DFT results

YZrIrO6 (P-31c) by r2SCAN => field gradient Vzz (O) 9.12 ×10²¹ V/m², field gradient's asymmetry (O) 0.34, quadrupole coupling size (O) 5.65 MHz, highest NQR line (O) 1.66 MHz
nickelaustinite (CaNi(AsO4)(OH)) by r2SCAN+U => field gradient Vzz (As) 3.61 ×10²¹ V/m², field gradient's asymmetry (As) 0.88, quadrupole coupling size (As) 27.1 MHz, highest NQR line (As) 15.2 MHz
Sr3GaGe3 (C2/m) by r2SCAN => field gradient Vzz (Ga) 1.51 ×10²¹ V/m², field gradient's asymmetry (Ga) 0.99, quadrupole coupling size (Ga) 6.24 MHz, highest NQR line (Ga) 3.59 MHz
TbTi2Ga4 (I4/mmm) by r2SCAN => field gradient Vzz (Ti) -2.36 ×10²¹ V/m², field gradient's asymmetry (Ti) 0.00, quadrupole coupling size (Ti) 14.1 MHz, highest NQR line (Ti) 3.03 MHz, field gradient Vzz (Ga) -6.36 ×10²¹ V/m², field gradient's asymmetry (Ga) 0.40
ThP2O6F2 (P-3m1) by r2SCAN+rVV10 => field gradient Vzz (Th) 32.5 ×10²¹ V/m², field gradient's asymmetry (Th) 0.00, quadrupole coupling size (Th) 2447 MHz, highest NQR line (Th) 734 MHz, field gradient Vzz (P) 6.15 ×10²¹ V/m², field gradient's asymmetry (P) 0.00
Pt2GaSn (P-6m2) by r2SCAN => field gradient Vzz (Ga) 3.92 ×10²¹ V/m², field gradient's asymmetry (Ga) 0.00, quadrupole coupling size (Ga) 16.2 MHz, highest NQR line (Ga) 8.10 MHz, field gradient Vzz (Sn) 6.24 ×10²¹ V/m², field gradient's asymmetry (Sn) 0.00
Y2NiGe6 (Amm2) by r2SCAN => field gradient Vzz (Ni) -3.10 ×10²¹ V/m², field gradient's asymmetry (Ni) 0.37, quadrupole coupling size (Ni) 12.1 MHz, highest NQR line (Ni) 6.21 MHz
WNi5Pt6 (Immm) by r2SCAN => field gradient Vzz (W) -2.53 ×10²¹ V/m²